Within r²SCAN, the (100) face of rutile TaO2 (space group No. 136) (outermost layer O, subsurface Ta) is found to have an E_vac − EF of 4.42 eV.